First-principles data

Crystal	Space group	Functional	Result
Rb2Mg2PBi	P4mm	PBEsol	unit cell volume 183.0 Å³; number of atoms in the cell 6
Cu2HgSnTeSe3	Cm	r2SCAN+rVV10	cell volume (Z = 2) 409.6 Å³
CaAg4O3	R-3m	r²SCAN	conventional cell volume (hexagonal axes) 343.4 Å³; number of atoms in the cell 24; volume per atom 14.31 Å³
TiCuSi	Pnma	r²SCAN	cell volume V 163.1 Å³; number of formula units Z 4; volume per atom 13.59 Å³
Re2Ir3Zn	P4/mmm	r²SCAN	cell volume 85.46 Å³; number of atoms in the cell 6
TiMoGe	P4/nmm	r2SCAN+SOC	volume of the conventional unit cell (6 atoms) 92.52 Å³
AgZnCoF6	P-31c	PBE+U	unit cell volume 230.0 Å³; number of formula units Z 2
HgBe3Te4	Amm2	LDA+SOC	volume of the conventional unit cell (16 atoms) 387.7 Å³; volume per atom 24.23 Å³